Simulation summary

| Crystal | Space group | Method | Result |
|---|---|---|---|
| ZnGeN2 | P21/c | MACE-MPA-0 (machine-learned potential) | unit-cell volume 199.0 Å³; number of formula units Z 4 |
| monoclinic La3Fe2Au2 | C2/m, #12 | PET-OMat-S (machine-learned potential) | unit cell volume 337.1 Å³; number of formula units Z 2; volume per atom 24.08 Å³ |
| rhombohedral Cs3Cr2I3Br6 | R3m, #160 | DFT (PBE) | cell volume (hexagonal axes) 1636 Å³; number of atoms in the cell 42 |
| orthorhombic Zr3SnN | Cmcm, #63 | hybrid DFT (HSE06) | unit-cell volume (20 atoms) 363.0 Å³; volume per atom 18.15 Å³ |